Simulation summary

We ran dielectric-dependent PBE0 on the GaP–a-Nb0.7Al0.3O2.2 interface (remark: a learned potential made the glass; this method failed its lab check) and found that its calculated band gap of the dielectric is 5.797 eV. When hexagonal Zr3Ni2IrAl3 (P-62m) is calculated with r2SCAN, the bulk modulus B is 154 GPa. When monoclinic ordered HgSnAs0.5Sb1.5 (Cm) is calculated with PBEsol, the formation energy from the elements is 0.1 eV per atom. When trigonal CaMg5P4 (P-3m1) (+2.4% (0001) biaxial strain) is calculated with r2SCAN, the out-of-plane strain ε_⊥ for the (0001) orientation is -1.325 %. When pyrite-type platinum diantimonide (Pa-3) is calculated with HSE06+D3, the bulk modulus B is 143 GPa. When triclinic C24H38N4NiO4P2S4 (P-1) is calculated with r²SCAN+rVV10, the 45 component of the elastic stiffness tensor in Voigt notation is 7.4 GPa, the 46 component of the elastic stiffness tensor in Voigt notation is -5.8 GPa and the 56 component of the elastic stiffness tensor in Voigt notation is -2.1 GPa. When triclinic Cu2Se3O6 (P-1) is calculated with r²SCAN+rVV10, the effective mass of electrons is 4.10 m_0. When In2Ga3N3As2 (R3m) is calculated with r²SCAN+D3(BJ)-ATM+SOC, the volume per atom is 17 Å3/atom. When monoclinic ordered ReSi0.5Ge0.5 (P2_1) is calculated with r²SCAN+SOC, the formation energy from the elements is 0.0 eV per atom. We ran r2SCAN on orthorhombic ZrPt5 (Cmmm) and found that its average Bader volume per Zr atom is 11.2 Å³ and its average Bader volume per Pt atom is 17.0 Å³. We ran r2SCAN on tetragonal lithium aluminum selenide (I-42d) and found that its volume per atom is 23 Å3/atom. We ran r2SCAN on rhombohedral Ag6PtF12 (R-3) and found that its Ag 4d PDOS at E_F (states/eV/Ag atom) is 0.82, its Pt 5d PDOS at E_F (states/eV/Pt atom) is 0.11 and its F 2p PDOS at E_F (states/eV/F atom) is 0.17. We ran r²SCAN + SOC on electrons in orthorhombic Ba2MgSbAs (Cmc2_1) and found that its Seebeck coefficient S at T = 900 K and doping concentration 1e+18 cm⁻³ is -555 μV/K, its Seebeck coefficient S at T = 900 K and doping concentration 1e+19 cm⁻³ is -367 μV/K, its Seebeck coefficient S at T = 900 K and doping concentration 1e+20 cm⁻³ is -190 μV/K and its Seebeck coefficient S at T = 900 K and doping concentration 1e+21 cm⁻³ is -84 μV/K. When tetragonal SrAlCmO4 (I4mm) is calculated with r2SCAN, the average QTAIM charge of Sr is 1.57 e, the average QTAIM charge of Al is 2.59 e, the average Bader charge of Cm is 2.07 e and the average QTAIM charge of O is -1.56 e. When NaNiPS4 (I4/mcm) is calculated with r2SCAN, the E_above_hull is 15 meV/atom, the cohesive energy is 3.65 eV per atom and the mass density is 2.52 g/cm^3. We ran HSE06 + SOC on electrons in claudetite I (arsenic(III) oxide) and found that its Seebeck coefficient S at T = 300 K and doping concentration 1e+18 cm⁻³ is -542 μV/K, its Seebeck coefficient S at T = 300 K and doping concentration 1e+19 cm⁻³ is -345 μV/K, its Seebeck coefficient S at T = 300 K and doping concentration 1e+20 cm⁻³ is -162 μV/K and its Seebeck coefficient S at T = 300 K and doping concentration 1e+21 cm⁻³ is -49 μV/K. When monoclinic Cs2Th(NO3)6 (P2_1/c) is calculated with r2SCAN, the E_above_hull is 0.0 meV/atom, the cohesive energy is 4.27 eV per atom, the mass density is 3.58 g/cm^3 and the ΔH_f (incl. SOC) is -1.041 eV per atom. As measured, Cs2Th(NO3)6 (phase not stated) has a density of 3.642 g/cm³. When Si(Ga) in rhombohedral ordered In0.75Ga0.25P0.5Sb0.5 (R3m) (substitution level 1/4) is calculated with PBEsol, the density of states within about 0.4 eV of the Fermi energy is 0.156 states/eV per atom. When Sr3ScP3 (P21/c) is calculated with r²SCAN+rVV10, the average Bader volume per Sr atom is 21.1 Å³, the average Bader volume per Sc atom is 11.7 Å³ and the average Bader volume per P atom is 42.3 Å³. When Ba3CeFe2O8 (P-3m1) is calculated with r²SCAN+U, the 3d orbital population per Fe atom (occupied states) is 5.7, the mean energy of the filled iron 3d states measured from the valence band edge is -4.83 eV, the 2p orbital population per O atom (occupied states) is 5.1 and the mean energy of the filled oxygen 2p states measured from the valence band edge is -2.06 eV. We ran r2SCAN on hexagonal LaPt3Al2 (P6/mmm) (applied [0001]–[11-20] shear of +2.25%) and found that its density of states within about 0.2 eV of the Fermi energy is 0.304 states/eV per atom, its strain energy is 2.033 meV/atom and its τ is 1.598 GPa. When a double perovskite Ca2AlTaO6(0 1 0) slab (8.1 Å thick) is calculated with r2SCAN, the surface EA is 2.4 eV. We ran r2SCAN on rhombohedral ordered Mg0.5Hg0.5S (R3m) and found that its α_e is 0.759, its electron polaron stabilization energy is 22 meV, its electron polaron mass is 0.17 m_0, its Frohlich coupling strength for holes is 1.73, its binding energy of the hole polaron is 52 meV and its polaron-renormalised hole mass is 1.2 m_0. We ran r2SCAN on hexagonal EuHg2 (P6/mmm) and found that its magnitude of the Eu spin magnetic moment with spin-orbit coupling is 6.86 Bohr magnetons.